DFT results

[r2SCAN+U] Na2FeOsO6 (C2/m): magnitude of ms(Fe) with SOC = 3.93 μ_B, magnitude of ms(Os) with SOC = 0.34 μ_B, total spin moment (SOC included) = 4.05 μB per formula unit
[r²SCAN] AgOs(PO4)2 (C2/m): magnitude of ms(Os) with SOC = 1.21 μ_B
[r²SCAN] Ra2PuO2(PO4)2 (C2/m): magnitude of ms(Pu) with SOC = 1.56 μ_B, total spin moment (SOC included) = 1.92 μB per formula unit
[r²SCAN] CoPt5 (C2/m): magnitude of ms(Co) with SOC = 2.27 μ_B, total spin moment (SOC included) = 3.32 μB per formula unit
[r²SCAN] AmZrF6 (Cmme): magnitude of ms(Am) with SOC = 6.13 μ_B, total spin moment (SOC included) = 6.87 μB per formula unit
[r2SCAN+U] Na2TlMoF6 (P2_1/c): magnitude of ms(Mo) with SOC = 1.72 μ_B, total spin moment (SOC included) = 3.00 μB per formula unit
[r²SCAN] Yb2O2(SO4) (C2/c): magnitude of ms(Yb) with SOC = 0.85 μ_B, total spin moment (SOC included) = 1.83 μB per formula unit